First-principles data

r²SCAN run on Ti3Ni3Pt2 (Pmmm) finished: heat of formation = -0.65 eV/atom
r²SCAN run on C5CrNb5 (Cm) finished: heat of formation = -0.54 eV/atom